crystal & symmetry & case & theory & calculated band gap [eV] & lab value \\
\hline
Ba3ZrTi2O9 (barium zirconium titanium oxide) & #164 & - & HSE06 & 3.61 & - \\
Ta3Te (tantalum telluride) & #223 & - & HSEsol & 0.00 & - \\
InBiTa2O8 (indium bismuth tantalum oxide) & #2 & +1.6% biaxial strain parallel to (001) & optB88-vdW & 3.10 & - \\
Ba4SeTe3 & #47 & -2.4% biaxial strain parallel to (001) & HSE06 & 2.23 & - \\
NaIrF6 (sodium iridium fluoride) & #12 & - & HSE06 & 1.99 & - \\
Bi2Te3 (bismuth telluride) & #11 & - & HSE06 & 1.36 & Bi2Te3 (phase not stated): band gap 0.13 eV (single crystal, 298 K, indirect, from absorption edge shape, optical transmission) \\
GeS & #63 & - & r2SCAN+rVV10 & 0.00 & GeS (phase not stated): band gap 1.65 eV (indirect, bulk) \\
Fr3NpCl6 & C2/m & - & HSE06 & 3.37 & - \\